Calculated properties

With r2SCAN meta-GGA, we obtain for Os2PrSi2 [I4/mmm] a W_adh with Mg(0001) (DFT, r²SCAN) of 1.78 J/m2 and an adhesion-to-cohesion ratio for contact with magnesium (0001) at the r²SCAN level of 1.453.